crystal & space group & functional & remark & result \\
\hline
Mg2ScIn3 & Cmmm, No. 65 & SG4 & - & unit-cell volume (12 atoms) 260.1 Å³; volume per atom 21.67 Å³ \\
TiNbCr4 & F-43m & MACE-MPA-0 (machine-learned potential) & - & unit-cell volume (24 atoms) 331.0 Å³ \\
BaCaRh2O8 & C2 & r²SCAN & - & unit-cell volume 367.8 Å³; number of formula units Z 2; volume per atom 15.32 Å³ \\
hexagonal diamond Sn & P63/mmc & optB86b-vdW & - & unit-cell volume 143.1 Å³; number of atoms in the cell 4 \\
bcc Ag & - & r²SCAN & - & unit-cell volume 34.82 Å³; number of atoms in the cell 2 \\
RbAgS & Cmcm, No. 63 & GGA-PBE & - & unit-cell volume (12 atoms) 473.2 Å³ \\
Ge2Si & Imma & GGA-PBEsol & doubtful: it relaxed to a cell whose proportions differ from the given one's by over 8% & unit-cell volume (12 atoms) 261.4 Å³ \\
BeHg3Te4 & P-4m2, No. 115 & PET-MAD-S 1.6 (machine-learned potential) & - & unit-cell volume (Z = 1) 255.4 Å³; volume per atom 31.93 Å³ \\
Pd2Cu3 & P4/mmm, No. 123 & PET-MAD-S 1.6 (machine-learned potential) & - & unit-cell volume 129.0 Å³; number of atoms in the cell 10 \\
Co19Si8B4 & C2, No. 5 & r²SCAN & - & unit-cell volume (Z = 2) 613.2 Å³ \\
Li5SbS4 & Cmc21 & HSE & - & unit-cell volume (Z = 4) 732.4 Å³ \\
GaS & Fm-3m, No. 225 & PBE+D3(BJ) & - & unit-cell volume 140.8 Å³; number of formula units Z 4 \\